DFT results

Q: What does r2SCAN give for triclinic Ba2 Ga2 Nb1 O10 Ta1 in P-1?
A: The average distance from Nb to its 6 nearest neighbors is 1.994 Å.